{"formula": "tetragonal Fe2WSi", "sg": "P4/mmm, No. 123", "xc": "r²SCAN", "remark": "The state that began with all its spins parallel has lost its moments, and lies 108 meV per spin above this order in r2SCAN, which is far less than parallel spins do in the model. So its spins don't follow the model, and none of these values can be relied on", "antiferromagnetic ordering temperature [K]": 843, "magnetic ordering temperature in the mean-field approximation [K]": 1130, "Curie–Weiss θ [K]": -720, "energy span of the magnon dispersion [meV]": 458, "maximum magnon velocity v_max [km s⁻¹]": 85}
{"formula": "rhombohedral RbOsCl6", "sg": "R-3m, No. 166", "xc": "r²SCAN+rVV10", "antiferromagnetic ordering temperature [K]": 85, "magnetic ordering temperature in the mean-field approximation [K]": 118, "Curie–Weiss θ [K]": -123, "energy span of the magnon dispersion [meV]": 21, "maximum magnon velocity v_max [km s⁻¹]": 12, "lowest magnon velocity [km s⁻¹]": 9.2}
{"formula": "calcite-type NiCO3", "xc": "r²SCAN+U", "antiferromagnetic ordering temperature [K]": 17, "magnetic ordering temperature in the mean-field approximation [K]": 25, "Curie–Weiss θ [K]": -9.5, "energy span of the magnon dispersion [meV]": 7.3, "maximum magnon velocity v_max [km s⁻¹]": 1.7, "experimental value": "Néel temperature = 25.2 K"}
{"formula": "rhombohedral FeF3", "xc": "r²SCAN+U", "antiferromagnetic ordering temperature [K]": 376, "magnetic ordering temperature in the mean-field approximation [K]": 531, "Curie–Weiss θ [K]": -566, "energy span of the magnon dispersion [meV]": 55, "maximum magnon velocity v_max [km s⁻¹]": 18, "experimental value": "Néel temperature = 363.11 K (rhombohedral, Mossbauer), Curie-Weiss temperature = -600 K (rhombohedral, approximate)"}